Simulation summary

Crystal  Symmetry  Method  Remark  Result
AuTl<sub>2</sub>  I4/mcm, #140  DFT-PBE  -  unit cell volume 317.9 Å³; number of formula units Z 4
W<sub>3</sub>CrO<sub>12</sub>  Pmmm, #47  DFT-PBE  -  unit cell volume 215.3 Å³; number of formula units Z 1
Cr2NbTe6  P-31m  DFT-PBEsol  not the ground state  unit-cell volume 225.4 Å³; number of atoms in the cell 9; volume per atom 25.04 Å³
K<sub>2</sub>ZrCl<sub>2</sub>I<sub>4</sub>  C2/m, #12  DFT-PBEsol  -  unit-cell volume 647.0 Å³; number of formula units Z 2; volume per atom 35.94 Å³
Sn2ZnS2Se  Cmc21  DFT-PBEsol  -  conventional cell volume 638.1 Å³; number of atoms in the cell 24
Hf<sub>2</sub>SnS<sub>4</sub>Se<sub>2</sub>  Cm, #8  HSE06+D3(BJ)  -  cell volume 403.8 Å³; number of atoms in the cell 18
Hf<sub>4</sub>Mn<sub>3</sub>Ir  Pmmm, #47  DFT (r2SCAN)  -  cell volume V (Z = 1) 139.9 Å³; volume per atom 17.49 Å³
MoIr<sub>5</sub>  Cmmm, #65  DFT (r2SCAN)  -  volume of the conventional unit cell (Z = 2) 172.4 Å³
AgCu  Pm-3m, #221  vdW-DF-cx  -  cell volume V 28.58 Å³; number of formula units Z 1
TaNbP2  Imm2  rev-vdW-DF2  -  volume of the unit cell (8 atoms) 127.5 Å³
ErVO<sub>4</sub>  I-4m2, #119  MACE-MPA-0 (machine-learned potential)  -  unit cell volume 164.5 Å³; number of formula units Z 2
BaNi<sub>3</sub>  R-3m, #166  r2SCAN+rVV10  -  conventional cell volume (hexagonal axes) 226.7 Å³; number of atoms in the cell 12
Zr<sub>3</sub>Ir<sub>2</sub>PdAl<sub>3</sub>  P-62m, #189  DFT (LDA)  -  conventional cell volume (9 atoms) 150.3 Å³; volume per atom 16.70 Å³
YSc<sub>2</sub>Te<sub>4</sub>  C2/m, #12  SevenNet-l3i5 (machine-learned potential)  -  unit-cell volume 435.0 Å³; number of formula units Z 2; volume per atom 31.07 Å³
TiVN  P4/mmm, #123  DFT (r2SCAN)  -  unit-cell volume (3 atoms) 34.30 Å³
La<sub>2</sub>Ga<sub>3</sub>Sn<sub>3</sub>  Pmmm, #47  DFT (r2SCAN)  -  unit cell volume (Z = 1) 199.2 Å³
Pd<sub>2</sub>Al  Pnma, #62  r2SCAN+rVV10  -  cell volume V 170.3 Å³; number of formula units Z 4; volume per atom 14.19 Å³
In<sub>4</sub>AlAsSb<sub>4</sub>  R3m, #160  PET-OMat-S (machine-learned potential)  -  cell volume (hexagonal axes) 1013 Å³; number of formula units Z 3
YTa<sub>3</sub>N<sub>4</sub>  P6<sub>3</sub>/mmc, #194  DFT (r2SCAN)  -  unit cell volume (16 atoms) 181.8 Å³
rock-salt PbSe  Fm-3m  DFT-PBE  -  unit cell volume (Z = 4) 239.7 Å³
Zr2Ni12P7  P-6  DFT (r2SCAN)  -  volume of the conventional unit cell (Z = 1) 246.8 Å³
PtPdSi<sub>2</sub>  Pmn2<sub>1</sub>, #31  rev-vdW-DF2  -  volume of the conventional unit cell 121.8 Å³; number of atoms in the cell 8; volume per atom 15.23 Å³
CdZrCu<sub>4</sub>  F-43m, #216  DFT (r2SCAN)  -  cell volume V 342.9 Å³; number of formula units Z 4; volume per atom 14.29 Å³
LuPo  P6<sub>3</sub>/mmc, #194  hybrid DFT (HSE06)  -  cell volume V (4 atoms) 121.8 Å³